Computed values

formula; space group; functional; result
O12Sc6Te; R-3; SOGGA; volume of the conventional unit cell (hexagonal axes, Z = 3) 640.6 Å³
hexagonal GeSb2Te4; R-3m; GGA-PBE; "cell volume V (hexagonal axes) 638.1 Å³; number of atoms in the cell 21"
Al4As3Sb; P-43m; GGA-PBE; "conventional cell volume 200.5 Å³; number of atoms in the cell 8; volume per atom 25.07 Å³"
La4Se3S; Cmmm; r²SCAN+rVV10; "unit cell volume 438.6 Å³; number of formula units Z 2; volume per atom 27.41 Å³"
bcc Fe; Im-3m; GGA-PBEsol; "volume of the unit cell 21.94 Å³; number of atoms in the cell 2; volume per atom 10.97 Å³"
BaBi2O6Zr; R-3; GGA-PBEsol; "unit cell volume (hexagonal axes) 515.8 Å³; number of atoms in the cell 30; volume per atom 17.19 Å³"
La3Rh6Sb5; Pmmn; r²SCAN; unit cell volume (28 atoms) 611.2 Å³
CrFeIr; P-6m2; r²SCAN; "conventional cell volume 39.06 Å³; number of formula units Z 1; volume per atom 13.02 Å³"